Task: estimate the r2SCAN result for Li2PbSn2 (I4mm).
Answer: net magnetization 0.0 μB/atom

Q: What does PBE give for Rb2NaMnO4 (P21/m)?
A: The net magnetization is 0.0 μB/atom.

Task: estimate the r²SCAN+rVV10 result for hexagonal LaF3 (lanthanum trifluoride) (P63/mmc).
Answer: net magnetization 0.0 μB/atom

Task: estimate the PBE result for hexagonal Ge1 Th1 Zn1 (P63/mmc).
Answer: net magnetization 0.0 μB/atom

Q: What does r2SCAN give for rhombohedral ordered Mg0.5Zn0.5O (R-3m)?
A: The net magnetization is 0.0 μB/atom.

Q: What does PBE give for tetragonal Rh3 Sn1 (P4/mmm)?
A: The net magnetization is 0.0 μB/atom.

Task: estimate the PBEsol result for hexagonal Ca1 Ge1 Pt1 (P-6m2).
Answer: net magnetization 0.0 μB/atom

Q: What does r2SCAN give for Heusler DyPd2Pb (remark: 4f moments left out)?
A: The net magnetization is 0.0 μB/atom.

Q: What does r2SCAN give for Hf5CuGe3 (P63/mcm)?
A: The net magnetization is 0.0 μB/atom.

Task: estimate the r2SCAN result for YPt2B2C (I4/mmm).
Answer: net magnetization 0.0 μB/atom

Task: estimate the HSEsol result for Na6CdSe4 (P63mc).
Answer: net magnetization 0.0 μB/atom

Q: What does r²SCAN+D4 give for orthorhombic AgBiSe2 (silver bismuth diselenide) (Fdd2)?
A: The net magnetization is 0.0 μB/atom.

Task: estimate the r²SCAN+U result for monoclinic Ba1 Fe4 O7 Y1 (P21).
Answer: net magnetization 0.1 μB/atom

Q: What does r2SCAN give for orthorhombic In1 Nd1 O4 Sr1 (Cmc21) (remark: 4f moments left out)?
A: The net magnetization is 0.0 μB/atom.

Task: estimate the r2SCAN result for monoclinic ordered Cs0.25Na0.25Li0.5N3 (C2).
Answer: net magnetization 0.0 μB/atom

Task: estimate the r2SCAN result for Li5PaO5 (C2/m).
Answer: net magnetization 0.0 μB/atom

Task: estimate the r2SCAN result for cubic Li3VO4 (trilithium vanadate) (P-43m).
Answer: net magnetization 0.0 μB/atom

Q: What does r2SCAN give for tetragonal RbTaO3 (rubidium tantalate) (P4mm)?
A: The net magnetization is 0.0 μB/atom.

Q: What does r2SCAN give for rhombohedral Cu4 Na1 Se1 Te2 (R3m)?
A: The net magnetization is 0.0 μB/atom.

Q: What does r2SCAN give for tetragonal As2 Fe1 K1 Mn1 (P42/mmc)?
A: The net magnetization is 0.0 μB/atom.

Task: estimate the r2SCAN result for rhombohedral Ge2 Li4 Th1 (R-3m).
Answer: net magnetization 0.0 μB/atom

Task: estimate the r²SCAN+rVV10 result for triclinic NaBiCl4 (sodium tetrachlorobismuthate) (P-1).
Answer: net magnetization 0.0 μB/atom

Task: estimate the r²SCAN+rVV10 result for monoclinic Cl2 Cr3 F6 V1 (C2/m).
Answer: net magnetization 0.6 μB/atom

Task: estimate the PBE result for rhombohedral Cu4 La1 Sr2 (R-3m).
Answer: net magnetization 0.0 μB/atom

Q: What does r2SCAN give for tetragonal Au2 Li1 (I4/mmm)?
A: The net magnetization is 0.0 μB/atom.

Q: What does r²SCAN+rVV10 give for BaSn(BO3)2 (R-3)?
A: The net magnetization is 0.0 μB/atom.

Q: What does r²SCAN+rVV10 give for orthorhombic Li1 Sn1 (Pmma)?
A: The net magnetization is 0.0 μB/atom.

Q: What does r2SCAN give for tetragonal NaB3O5 (sodium triborate) (I-42d)?
A: The net magnetization is 0.0 μB/atom.

Task: estimate the r²SCAN+rVV10 result for TlAlTe2 (I-42d).
Answer: net magnetization 0.0 μB/atom

Task: estimate the optB86b-vdW result for PbOF (P2/c).
Answer: net magnetization 0.0 μB/atom

Q: What does r2SCAN give for hexagonal KCa(CO3)F (potassium calcium fluorocarbonate) (P-6m2)?
A: The net magnetization is 0.0 μB/atom.

Q: What does PBE give for LiCrSe2 (I41/amd)?
A: The net magnetization is 0.8 μB/atom.